Task: estimate the r²SCAN + SOC result for Be2TeSe (P-4m2).
Answer: valence split off energy 0.73 eV, valence spin splitting 0.00 meV and conduction spin splitting 0.00 meV

Q: What does r²SCAN + SOC give for Ag3Ga2AlSe6 (I-4)?
A: The valence split off energy is 0.21 eV, the valence spin splitting is 34 meV, the valence spin splitting coefficient α is 0.38 eV Å, the conduction spin splitting is 0.00 meV and the conduction spin splitting coefficient α is 0.06 eV Å.

Q: What does r²SCAN + SOC give for HfPtSi (F-43m)?
A: The valence split off energy is 0.63 eV, the valence spin splitting is 23 meV, the conduction spin splitting is 0.00 meV and the conduction spin splitting coefficient α is 0.07 eV Å.

Task: estimate the r²SCAN + SOC result for C24H34N4NiS4 (P-1).
Answer: valence split off energy 0.17 eV, valence spin splitting 0.00 meV, valence spin splitting coefficient α 0.00 eV Å, conduction spin splitting 0.00 meV and conduction spin splitting coefficient α 0.00 eV Å

Task: estimate the r²SCAN + SOC result for LiYSe2 (R-3m).
Answer: valence split off energy 0.42 eV, valence spin splitting 0.00 meV, valence spin splitting coefficient α 0.00 eV Å, conduction spin splitting 0.00 meV and conduction spin splitting coefficient α 0.00 eV Å

Q: What does r²SCAN + SOC give for RaSr2S3 (P-3m1)?
A: The valence split off energy is 0.15 eV, the valence spin splitting is 0.00 meV, the valence spin splitting coefficient α is 0.00 eV Å, the conduction spin splitting is 0.00 meV and the conduction spin splitting coefficient α is 0.00 eV Å.

Task: estimate the r²SCAN + SOC result for CdZnTe2 (I-42d).
Answer: valence split off energy 0.85 eV, valence spin splitting 0.00 meV, valence spin splitting coefficient α 0.06 eV Å and conduction spin splitting 0.00 meV

Task: estimate the r²SCAN + SOC result for Zr2SeS3 (C2/m).
Answer: valence split off energy 0.25 eV, valence spin splitting 0.00 meV, valence spin splitting coefficient α 0.00 eV Å, conduction spin splitting 0.00 meV and conduction spin splitting coefficient α 0.00 eV Å

Q: What does r²SCAN + SOC give for Cs2SiBr6 (Fm-3m)?
A: The valence split off energy is 0.31 eV, the valence spin splitting is 0.00 meV, the valence spin splitting coefficient α is 0.00 eV Å, the conduction spin splitting is 0.00 meV and the conduction spin splitting coefficient α is 0.00 eV Å.